Simulation summary

| compound | symmetry | functional | remark | net moment [μB per atom] | measured |
|---|---|---|---|---|---|
| Li3Ge4Br11 | P-1 | r²SCAN+D4 | - | 0.00 | - |
| hexagonal Ti3Re3BeSi2 | P-62m, no. 189 | DFT-PBE | - | 0.00 | - |
| orthorhombic KAlSi | Cmcm, no. 63 | DFT-r2SCAN | - | 0.00 | - |
| orthorhombic Ca2FeO4 | Pnma, no. 62 | r²SCAN+U | - | 0.57 | - |
| hexagonal CaMg2 | P63/mmc, no. 194 | DFT-r2SCAN | - | 0.00 | - |
| Rb2NaRhF6 | Fm-3m | r²SCAN+rVV10 | - | 0.00 | - |
| rhombohedral BaCu2Zn | R-3m, no. 166 | DFT-PBEsol | - | 0.00 | - |
| triclinic P2NH3I4 | P1, no. 1 | r²SCAN+D4 | - | 0.00 | - |
| monoclinic CsBaCo2O5 | Cm, no. 8 | r²SCAN+U | - | 0.00 | - |
| orthorhombic rubidium trisulfide | Cmc21, no. 36 | r²SCAN+rVV10 | - | 0.00 | - |
| hexagonal NaYBeF6 | P-6, no. 174 | DFT-r2SCAN | - | 0.00 | - |
| rhombohedral Cs2CoSiO5 | R3m, no. 160 | r²SCAN+U | - | 0.00 | - |
| monoclinic MnFe4S7 | C2, no. 5 | DFT-r2SCAN | - | 0.00 | - |
| Ba6PtI10 | P-1 | r²SCAN+rVV10 | - | 0.00 | - |
| RbScS2 | R-3m | DFT-r2SCAN | - | 0.00 | - |
| monoclinic Ti2O3F2·4H2O | C2/m, no. 12 | r²SCAN+rVV10 | - | 0.00 | - |
| hexagonal TlNiCl3 | P63/mmc, no. 194 | DFT-PBE | - | 0.00 | - |
| damiaoite (PtIn2) | - | r²SCAN+rVV10 | - | 0.00 | - |
| orthorhombic NaCu2TaS4 | Ama2, no. 40 | DFT-PBE | - | 0.00 | - |
| orthorhombic iron palladium | Cmmm, no. 65 | DFT-r2SCAN | - | 1.72 | FePd (disordered fcc, Fm-3m): saturation moment per atom = 1.5 μB (298 K, atomically disordered) |
| monoclinic Ba3Ti2Tc2O11 | C2/m, no. 12 | r²SCAN+U | - | 0.00 | - |
| hexagonal niobium ditelluride | P63/mmc, no. 194 | r²SCAN+rVV10 | - | 0.11 | - |
| monoclinic MnFeO2 | C2/m, no. 12 | r²SCAN+U | - | 0.00 | - |
| orthorhombic RbAl3P6O20 | C2221, no. 20 | DFT-r2SCAN | - | 0.00 | - |
| tetragonal Mn2Si3 | P-4c2, no. 116 | DFT-r2SCAN | - | 0.40 | - |
| orthorhombic BaAg2SnS4 | I222, no. 23 | DFT-r2SCAN | - | 0.00 | - |
| trigonal ThSnC3 | P-3m1, no. 164 | DFT-r2SCAN | - | 0.00 | - |
| rhombohedral Zn3W5N8 | R3m, no. 160 | DFT-r2SCAN | - | 0.13 | - |
| orthorhombic LiInSiSe4 | P2221, no. 17 | r²SCAN+rVV10 | - | 0.00 | - |
| trigonal Sc2SCl2 | P-3m1, no. 164 | r²SCAN+rVV10 | - | 0.00 | - |
| monoclinic K4Ru2H7P4O18 | P21/c, no. 14 | r²SCAN+rVV10 | the magnetic order is undecided | 0.09 | - |
| rhombohedral BaCaNH | R3m, no. 160 | PBE0 | - | 0.00 | - |